First-principles data

formula  symmetry  case  theory  remark  result
AsOYZn  R-3m  at 300 K  r2SCAN  -  lattice contribution to the thermal conductivity parallel to a 6.2 W/(m K); lattice thermal conductivity along the b axis 6.2 W/(m K); lattice thermal conductivity along the c axis 3.9 W/(m K)
M-type holmium tantalate  -  tantalum self-interstitial  r2SCAN with HSE06 band edges  4f levels left out  (+1/0) charge transition level above the VBM 4.35 eV; (+1/0) charge transition level below the CBM 1.36 eV; (0/-1) charge transition level above the VBM 4.68 eV; (0/-1) charge transition level below the CBM 1.04 eV